| crystal | symmetry | method | result |
|---|---|---|---|
| LaO2 | Immm | r2SCAN | lowest optical phonon at the zone centre (negative if imaginary) 116.2 cm⁻¹; mean lattice thermal conductivity at 300 K 9.224 W/(m K); mean lattice thermal conductivity at 300 K with a single isotope of each element 9.231 W/(m K) |
| InSc<sub>2</sub>Y<sub>3</sub>N<sub>6</sub> | Cmmm | r2SCAN | lowest optical phonon at the zone centre (negative if imaginary) -49.29 cm⁻¹ |